r2SCAN+rVV10 and r2SCAN predicts that rhombohedral YKS$_2$ [#166] has an electron Fröhlich coupling constant of 1.91, a binding energy of the electron polaron of 75 meV, a polaronic electron mass of 0.85 m₀, a hole Fröhlich coupling constant of 2.22, a polaronic binding energy of a hole of 88 meV and a polaron effective mass m$_p$* (holes) of 1.4 m₀.
DFT-r2SCAN predicts that cubic MgBa$_2$TeO$_6$ [#225] has an electron Fröhlich coupling constant of 1.85, a binding energy of the electron polaron of 114 meV, a polaronic electron mass of 0.53 m₀, a hole Fröhlich coupling constant of 4.24, a polaronic binding energy of a hole of 271 meV and a polaron effective mass m$_p$* (holes) of 6.1 m₀.
r2SCAN+rVV10 and r2SCAN predicts that monoclinic CdMgSe$_2$ [#8] has an electron Fröhlich coupling constant of 0.609, a binding energy of the electron polaron of 19 meV, a polaronic electron mass of 0.19 m₀, a hole Fröhlich coupling constant of 1.35, a polaronic binding energy of a hole of 42 meV and an average LO phonon energy of 30 meV.
r2SCAN+rVV10 and r2SCAN predicts that gamma-indium(III) selenide has an electron Fröhlich coupling constant of 0.642, a binding energy of the electron polaron of 14 meV, a polaronic electron mass of 0.17 m₀, a hole Fröhlich coupling constant of 1.71 and a polaronic binding energy of a hole of 38 meV.
DFT-r2SCAN gives KZn4Sb3O12 [R3] an electron Fröhlich coupling constant of 1.35, a binding energy of the electron polaron of 85 meV, a polaronic electron mass of 0.37 m₀, a hole Fröhlich coupling constant of 7.94 and an average LO phonon energy of 62 meV.
DFT-r2SCAN gives trigonal Hf$_5$K$_4$O$_{12}$ [#164] an electron Fröhlich coupling constant of 3.25, a binding energy of the electron polaron of 221 meV, a hole Fröhlich coupling constant of 4.89, a polaronic binding energy of a hole of 342 meV and an average LO phonon energy of 65 meV.
DFT-r2SCAN gives maleevite (BaSi$_2$B$_2$O$_8$) an electron Fröhlich coupling constant of 2.57, a binding energy of the electron polaron of 177 meV, a polaronic electron mass of 0.89 m₀, a hole Fröhlich coupling constant of 12.3 and an average LO phonon energy of 66 meV.
r2SCAN+rVV10 and r2SCAN predicts that orthorhombic CuC$_6$N$_2$H$_4$SCl [#46] has an electron Fröhlich coupling constant of 2.79, a binding energy of the electron polaron of 55 meV, a polaronic electron mass of 4.6 m₀, a hole Fröhlich coupling constant of 3.24 and a polaronic binding energy of a hole of 64 meV.
DFT-r2SCAN predicts that spinel zinc gallate [#227] has an electron Fröhlich coupling constant of 1.14, a binding energy of the electron polaron of 89 meV, a polaronic electron mass of 0.33 m₀, a hole Fröhlich coupling constant of 3.39, a polaronic binding energy of a hole of 276 meV and an average LO phonon energy of 78 meV.
DFT-r2SCAN predicts that gamma-magnesium hydride has an electron Fröhlich coupling constant of 1.27, a binding energy of the electron polaron of 176 meV, a polaronic electron mass of 0.68 m₀, a hole Fröhlich coupling constant of 1.90, a polaronic binding energy of a hole of 266 meV and a polaron effective mass m$_p$* (holes) of 1.7 m₀.
DFT-r2SCAN gives Rb2HPO4·2H2O [P21/c] an electron Fröhlich coupling constant of 4.49, a binding energy of the electron polaron of 186 meV, a polaronic electron mass of 1.5 m₀ and an average LO phonon energy of 39 meV.
DFT-r2SCAN predicts that Ge2SiO6 [C2/c] has an electron Fröhlich coupling constant of 1.88, a binding energy of the electron polaron of 144 meV, a polaronic electron mass of 0.72 m₀, a hole Fröhlich coupling constant of 6.48 and an average LO phonon energy of 75 meV.
r2SCAN+rVV10 and r2SCAN gives tetragonal Ga$_2$AuCuTe$_4$ [#82] an electron Fröhlich coupling constant of 0.060, a binding energy of the electron polaron of 1.2 meV, a polaronic electron mass of 0.040 m₀, a hole Fröhlich coupling constant of 0.173, a polaronic binding energy of a hole of 3.4 meV and an average LO phonon energy of 20 meV.
DFT-r2SCAN gives orthorhombic TaSc$_2$BiO$_8$ [#65] an electron Fröhlich coupling constant of 1.58, a binding energy of the electron polaron of 112 meV, a polaronic electron mass of 0.59 m₀, a hole Fröhlich coupling constant of 3.05, a polaronic binding energy of a hole of 225 meV and a polaron effective mass m$_p$* (holes) of 3.6 m₀.
r2SCAN+rVV10 and r2SCAN predicts that rhombohedral DyTlSe$_2$ [#166] has an electron Fröhlich coupling constant of 1.93, a binding energy of the electron polaron of 39 meV, a polaronic electron mass of 0.92 m₀, a hole Fröhlich coupling constant of 1.22, a polaronic binding energy of a hole of 25 meV and a polaron effective mass m$_p$* (holes) of 0.33 m₀.
r2SCAN+rVV10 and r2SCAN gives rhombohedral magnesium gallium selenide (MgGa$_2$Se$_4$) [#166] an electron Fröhlich coupling constant of 0.421, a binding energy of the electron polaron of 13 meV, a polaronic electron mass of 0.15 m₀ and an average LO phonon energy of 31 meV.